Formula  Space group  Theory  Result
intermetallic Ni6RuGa  Fmmm  DFT-r2SCAN  Ni 3d orbital occupancy per atom 8.8; mean energy of the filled nickel 3d states measured from the Fermi level -2.20 eV; Ru 4d orbital occupancy per atom 7.4; mean energy of the filled ruthenium 4d states measured from the Fermi level -2.96 eV; Ga 4s orbital occupancy per atom 1.2; mean energy of the filled gallium 4s states measured from the Fermi level -7.93 eV
BiCa2O6Sb  P21/m  DFT-r2SCAN  Bi 6s orbital occupancy per atom 1.7; centre of gravity of the occupied Bi 6s states with respect to the top of the valence band -8.62 eV; Bi 6p orbital occupancy per atom 1.3; centre of gravity of the occupied Bi 6p states with respect to the top of the valence band -5.02 eV; Sb 5s orbital occupancy per atom 0.7; centre of gravity of the occupied Sb 5s states with respect to the top of the valence band -9.23 eV
Zr2Te4O11Cl2  P-1  r2SCAN+rVV10  Zr 4d orbital occupancy per atom 1.7; centre of gravity of the occupied Zr 4d states with respect to the top of the valence band -3.52 eV; Te 5s orbital occupancy per atom 1.3; centre of gravity of the occupied Te 5s states with respect to the top of the valence band -8.02 eV; Te 5p orbital occupancy per atom 1.9; centre of gravity of the occupied Te 5p states with respect to the top of the valence band -4.23 eV
intermetallic Ti3GaAl2  Cmmm  DFT-r2SCAN  Al 3p orbital occupancy per atom 2.4; mean energy of the filled aluminum 3p states measured from the Fermi level -3.04 eV